DFT results

HSE06+D3 gives YInS3 [Cmc21] a calculated Eg (direct) of 2.83 eV, a calculated E_gap with SO coupling of 2.82 eV, a crystallographic density Dx of 4.02 g/cm^3 and a decomposition energy ΔEd (compound minus competing phases) of 82 meV per atom.